Calculated properties

Q: What does LDA give for RbLuRuH6 [F-43m]?
A: The calculated band gap is 2.0 eV.